First-principles data

Q: What does r2SCAN+rVV10 give for KLiAg2Cl6 [P1]?
A: The energy above the hull (EAH) is 40 meV per atom, the energy of cohesion is 2.90 eV per atom, the DOS(E_F) is 0.10 per eV per atom, the band value of the electronic specific heat coefficient is 2.3 mJ/(mol K²) and the mass density is 3.23 g/cc.

Q: What does r2SCAN meta-GGA give for Y4C7 [P21/c]?
A: The heat capacity at constant volume (50 K) is 31 J/(mol K), the heat capacity at constant volume (100 K) is 89 J/(mol K), the heat capacity at constant volume (200 K) is 162 J/(mol K), the heat capacity at constant volume (298 K) is 197 J/(mol K), the heat capacity at constant volume (600 K) is 241 J/(mol K) and the heat capacity at constant volume (1000 K) is 260 J/(mol K).

Q: What does r2SCAN meta-GGA give for LaPdCuSb2 [#129]?
A: The energy above the hull (EAH) is 46 meV per atom, the energy of cohesion is 4.17 eV per atom, the DOS(E_F) is 0.48 per eV per atom, the band value of the electronic specific heat coefficient is 5.65 mJ/(mol K²), the mass density is 8.18 g/cc and the heat of formation with spin-orbit effects included is -0.763 eV per atom.

Task: estimate the PBEsol+DMFT result for Co5Si [#123].
Answer: Sommerfeld constant 90.90 mJ/(mol K²)